Simulation summary

compound  space group  method  result
cubic ordered CaTe<sub>0.75</sub>Se<sub>0.25</sub>  Pm-3m  DFT-PBEsol  volume of the unit cell (8 atoms) 239.0 Å³
tetragonal KAgO  I4/mmm  PBE+D4  volume of the unit cell (24 atoms) 536.5 Å³
hexagonal KCdSb  P6<sub>3</sub>/mmc  DFT-r2SCAN  volume of the unit cell 207.5 Å³; number of formula units Z 2
trigonal Ba<sub>3</sub>Mg<sub>2</sub>Cu<sub>2</sub>Bi<sub>4</sub>  P-3m1  SevenNet-l3i5+D3(BJ) (machine-learned potential)  volume of the unit cell 346.8 Å³; number of atoms in the cell 11; volume per atom 31.52 Å³
hexagonal rhodium monophosphide  P6<sub>3</sub>/mmc  DFT-PBEsol  volume of the unit cell 56.61 Å³; number of atoms in the cell 4
rhombohedral Ba<sub>3</sub>Dy<sub>4</sub>O<sub>9</sub>  R32  DFT-r2SCAN  volume of the unit cell (hexagonal axes) 817.4 Å³; number of atoms in the cell 48
tetragonal TiNbCoAl<sub>5</sub>  P4/mmm  DFT-r2SCAN  volume of the unit cell (8 atoms) 119.7 Å³
Sc3Pt2Sn3  P-62m  PET-OMat-S (machine-learned potential)  volume of the unit cell 166.7 Å³; number of atoms in the cell 8